{"compound": "HfSe2S", "space_group": "P21/m", "method": "the RPA on a reaction (on r2SCAN's orbitals)", "RPA reaction energy for release of solid Se [eV per Se atom]": 0.12}